Simulation summary

xenotime-type EuAsO4 was studied in r2SCAN, where its magnetic moment per formula unit equals 6.0 μB.
Cd2SbI in I-42d was studied in r2SCAN, where its net magnetic moment equals 0.00 μB per formula unit.
Zr2CuZn in Fm-3m was studied in r2SCAN (remark: the magnetic order is undecided), where its magnetic moment equals 0.00 μB per formula unit.
Within r2SCAN, Mo2TcGe3Si3 in Pnma is found to have a net magnetic moment of 0.00 μB/formula unit.
Within r2SCAN, KAg3In2 in Cmcm is found to have a total spin moment of 0.00 μB per formula unit.
Y17Zr6TiO36 in P1 was studied in r2SCANh (remark: the magnetic order is undecided), where its magnetic moment per formula unit equals 1.00 μB.
TiVFeCo in F-43m was studied in BEEF-vdW (remark: another spin order may be lower), where its magnetic moment equals 1.79 μB/formula unit.
Zr3FeB4 in Pmmm was studied in r2SCAN (remark: the magnetic order is undecided), where its magnetic moment equals 0.99 μB per formula unit.
Within r2SCAN+rVV10, RbCrCl3 in Pm-3m is found to have a total spin moment per formula unit of 4.0 μB.
FeTi3O8 in Immm was studied in r2SCAN+U, where its total spin moment equals 0.00 μB per formula unit.
Within r2SCAN, Ti5Rh4In in P4/mmm is found to have a magnetic moment of 0.00 μB per formula unit.
Within r2SCAN, La3Co7Zn2 in R-3m is found to have a net moment of 0.00 μB/formula unit.